{"compound": "C5FeO5", "space_group": "C2/c", "system": "P = 1 GPa", "method": "HSE06+D3", "remark": "doubtful", "hole mass (harmonic mean over directions) [m_e]": 5.709}
{"compound": "HfPdRuCu", "space_group": "P4/mmm", "system": "SL with (m, n) = (1, 1)", "method": "TM", "volume [Å³ per atom]": 14.7}
{"compound": "Ca2Zr3O8", "space_group": "C2/m", "system": "point defect Ca_i", "method": "r2SCAN with HSE06 band edges", "remark": "further charges may be stable", "unpaired electrons (charge +2)": 0.00, "unpaired electrons (charge +1)": 1}
{"compound": "Tl2Mn2O7", "space_group": "Fd-3m", "method": "r2SCAN+U", "energy above hull [meV/atom]": 0.0, "density [g/cm³]": 8.58, "formation energy with spin-orbit coupling [eV/atom]": -1.407}
{"compound": "Rb7BaHfNb7O24", "space_group": "R3m", "method": "r2SCAN", "density [g/cm³]": 5.88, "energy above competing phases [meV/atom]": 22, "cohesive energy [eV/atom]": 6.00}
{"compound": "Na3VSSe3", "space_group": "R3m", "method": "BLYP", "remark": "doubtful: it includes the strain energy of another functional's geometry", "formation energy [eV per atom]": -1.09}
{"compound": "CaCl2·6H2O", "space_group": "P321", "system": "(0001) surface, ending in 3 H over 3 O, from the bulk band edges", "method": "r2SCAN+rVV10", "surface ionization energy [eV]": 7.65}
{"compound": "CsTl2ZrBr8", "space_group": "P2/m", "method": "r2SCAN+rVV10", "daylight through a 10 nm film [%]": 95, "width of hyperbolic range [eV]": 1.20, "mean interband ε2 from 800 to 2500 nm": 0.06}
{"compound": "Sr2MgSb2", "space_group": "Cmc2_1", "system": "temp. 300 K", "method": "r2SCAN+rVV10", "median free path (heat carriers) [nm]": 22, "median speed (heat carriers) [km/s]": 1.8, "median lifetime (heat carriers) [ps]": 11}
{"compound": "Ni2Si0.875Ge0.125O4", "space_group": "Fd-3m", "system": "randomly mixed alloy", "method": "r2SCAN+U", "volume [Å³ per atom]": 9.4}
{"compound": "Cu24Al5 (100)", "space_group": "I-43m", "method": "r2SCAN", "surface energy [J/m²]": 1.56}
{"compound": "amorphous In58Zn37Ga5 oxide", "method": "r2SCAN", "remark": "a learned potential made the glass", "static dielectric constant": 15.055}
{"compound": "Mg2Cd3Se2Te3", "space_group": "Imm2", "method": "r2SCAN+D4", "hole mass (harmonic mean over directions) [m_e]": 0.366}
{"compound": "Ti3Co4Cu", "space_group": "R-3m", "method": "r2SCAN", "log moment slope with log volume": 2.36, "hydrostatic bulk modulus [GPa]": 166}
{"compound": "Ag2NbSbO6", "space_group": "R3", "method": "r2SCAN", "magnetic moment [μB per atom]": 0.00}
{"compound": "Ta2Ru5P", "space_group": "Pbam", "method": "r2SCAN", "plasma frequency [eV]": 2.71, "rms Fermi velocity [×10⁵ m/s]": 3.53, "resistivity times mean free path [×10⁻¹⁶ Ω m²]": 24.6, "lowest plasma frequency [eV]": 2.34, "highest plasma frequency [eV]": 2.96, "resistivity times mean free path along best axis [×10⁻¹⁶ Ω m²]": 21.8}
{"compound": "Ba2IrSi", "space_group": "R3m", "method": "r2SCAN+rVV10", "states at Fermi level with spin-orbit coupling [per eV per atom]": 0.80}
{"compound": "Ti2Ni3Cu3", "space_group": "R32", "system": "neutral point defect Ni_Cu, 32-atom cell, μi = μi(pure element)", "method": "r2SCAN", "formation energy [eV]": -0.17}
{"compound": "Y6AsO12", "space_group": "R-3", "method": "r2SCAN", "field gradient Vzz (Y) [×10²¹ V/m²]": -9.45, "field gradient's asymmetry (Y)": 0.45, "field gradient Vzz (As) [×10²¹ V/m²]": 1.68, "field gradient's asymmetry (As)": 0.00, "quadrupole coupling size (As) [MHz]": 12.6, "highest NQR line (As) [MHz]": 6.31}
{"compound": "Y2SbTe", "space_group": "R3m", "method": "r2SCAN+rVV10", "reflectance (450 nm) [%]": 36, "reflectance (550 nm) [%]": 30, "reflectance (633 nm) [%]": 28, "reflectance (650 nm) [%]": 28}
{"compound": "Ni5IrSe12", "space_group": "C2/m", "method": "r2SCAN+rVV10", "mean Bader charge (Ni) [e]": 0.49, "mean Bader charge (Ir) [e]": 0.25, "mean Bader charge (Se) [e]": -0.23}
{"compound": "zinc-blende CdTe", "space_group": "F-43m", "method": "r2SCAN+rVV10", "electron effective mass [electron masses]": 0.10, "lab value": "electron mass 0.1 m_e (zincblende)"}
{"compound": "Y2PS (10-14)", "space_group": "R-3m", "method": "r2SCAN", "surface energy [J/m²]": 0.78}
{"compound": "Mg3GeTe4", "space_group": "I-42m", "method": "PBEsol", "elastic constant C13 [GPa]": 31.51, "elastic constant C33 [GPa]": 41.92, "elastic constant C44 [GPa]": 1.00, "Poisson's ratio (Hill average)": 0.461}